DFT results

We ran r²SCAN on Y₆ZnSi₂ (Immm) and found that its energy above the convex hull is 24 meV/atom, its E_coh per atom is 4.48 eV per atom, its density of states at the Fermi energy is 0.54 per eV per atom, its bare electronic specific heat coefficient γ is 11.43 mJ/(mol K²) and its crystal density is 4.67 g/cc. When Ag₁₂Au₆Al (R3̄) is calculated with r²SCAN, the energy above the convex hull is 52 meV/atom, the E_coh per atom is 3.13 eV per atom, the density of states at the Fermi energy is 0.31 per eV per atom, the bare electronic specific heat coefficient γ is 14.1 mJ/(mol K²), the crystal density is 12.29 g/cc and the ΔHf (incl. SOC) is -0.052 eV per atom. When YMg₂Ga₆ (P6/mmm) is calculated with r²SCAN, the energy above the convex hull is 85 meV/atom, the E_coh per atom is 3.00 eV per atom, the density of states at the Fermi energy is 0.33 per eV per atom, the bare electronic specific heat coefficient γ is 7.02 mJ/(mol K²) and the crystal density is 5.42 g/cc. When Sr₂Ni₃GaGe₄ (P4̄m2) is calculated with r²SCAN, the energy above the convex hull is 47 meV/atom, the E_coh per atom is 4.07 eV per atom, the density of states at the Fermi energy is 0.42 per eV per atom, the bare electronic specific heat coefficient γ is 9.9 mJ/(mol K²) and the crystal density is 6.62 g/cc. We ran r²SCAN on PrCrB₄ (Pbam) and found that its energy above the convex hull is 0.0 meV/atom, its density of states at the Fermi energy is 0.06 per eV per atom, its bare electronic specific heat coefficient γ is 0.78 mJ/(mol K²), its crystal density is 6.09 g/cc and its μ_net without 4f moments is 0.00 μB per formula unit. When NbFe₂B (Cmcm) is calculated with r²SCAN, the energy above the convex hull is 111 meV/atom, the E_coh per atom is 5.80 eV per atom, the density of states at the Fermi energy is 0.62 per eV per atom, the bare electronic specific heat coefficient γ is 5.84 mJ/(mol K²) and the crystal density is 7.98 g/cc. When UMn₄P₂ (P4₂/mnm) is calculated with r²SCAN, the energy above the convex hull is 0.0 meV/atom, the E_coh per atom is 4.24 eV per atom, the density of states at the Fermi energy is 0.70 per eV per atom, the bare electronic specific heat coefficient γ is 11.55 mJ/(mol K²), the crystal density is 8.19 g/cc and the ΔHf (incl. SOC) is -0.645 eV per atom. We ran r²SCAN on RhP₂ (Pnnm) and found that its energy above the convex hull is 62 meV/atom, its E_coh per atom is 4.75 eV per atom, its density of states at the Fermi energy is 0.29 per eV per atom, its bare electronic specific heat coefficient γ is 2.04 mJ/(mol K²) and its crystal density is 5.98 g/cc. When RhP2 (arsenopyrite, P21/c) is measured, the density is 6.12 g/cm³ (298 K). When Au₃Zn (R2) is calculated with r²SCAN, the energy above the convex hull is 0.0 meV/atom, the E_coh per atom is 3.08 eV per atom, the density of states at the Fermi energy is 0.19 per eV per atom, the bare electronic specific heat coefficient γ is 1.80 mJ/(mol K²), the crystal density is 16.39 g/cc and the ΔHf (incl. SOC) is -0.158 eV per atom. We ran r2SCAN+rVV10 on Ge5As2Te8 (P-3m1) and found that its energy above the convex hull is 37 meV/atom, its E_coh per atom is 3.11 eV per atom, its density of states at the Fermi energy is 0.004 per eV per atom, its bare electronic specific heat coefficient γ is 0.1 mJ/(mol K²), its crystal density is 6.33 g/cc and its ΔHf (incl. SOC) is -0.006 eV per atom. Measurements on Ge5As2Te8 (P-3m1) find a density of 6.3 g/cm³ (trigonal, X-ray density). When Sc₂Ru₃Ga₅ (C2/c) is calculated with r²SCAN, the energy above the convex hull is 72 meV/atom, the E_coh per atom is 4.63 eV per atom, the density of states at the Fermi energy is 0.45 per eV per atom, the bare electronic specific heat coefficient γ is 10.7 mJ/(mol K²) and the crystal density is 7.71 g/cc. When RhTiRuSe₄ (Cm) is calculated with r²SCAN, the energy above the convex hull is 61 meV/atom, the E_coh per atom is 4.53 eV per atom, the density of states at the Fermi energy is 0.56 per eV per atom, the bare electronic specific heat coefficient γ is 9.17 mJ/(mol K²) and the crystal density is 7.29 g/cc. When ordered ScMg₀.₅Zn₀.₅Ga (P6̄m2) is calculated with r²SCAN, the energy above the convex hull is 79 meV/atom, the E_coh per atom is 3.29 eV per atom, the density of states at the Fermi energy is 0.63 per eV per atom, the bare electronic specific heat coefficient γ is 4.47 mJ/(mol K²) and the crystal density is 4.80 g/cc. We ran r²SCAN on HfZrBiP (P6₃mc) and found that its energy above the convex hull is 0.0 meV/atom, its E_coh per atom is 5.45 eV per atom, its density of states at the Fermi energy is 0.24 per eV per atom, its bare electronic specific heat coefficient γ is 2.32 mJ/(mol K²), its crystal density is 9.78 g/cc and its ΔHf (incl. SOC) is -1.011 eV per atom. When Y₅In₃ (Cmmm) is calculated with r²SCAN, the energy above the convex hull is 94 meV/atom, the E_coh per atom is 3.94 eV per atom, the density of states at the Fermi energy is 0.67 per eV per atom, the bare electronic specific heat coefficient γ is 12.64 mJ/(mol K²) and the crystal density is 5.78 g/cc. We ran r²SCAN on ScRhIrSi₂ (I4̄m2) and found that its energy above the convex hull is 0.0 meV/atom, its E_coh per atom is 6.26 eV per atom, its density of states at the Fermi energy is 0.40 per eV per atom, its bare electronic specific heat coefficient γ is 4.70 mJ/(mol K²), its crystal density is 8.49 g/cc and its ΔHf (incl. SOC) is -1.069 eV per atom.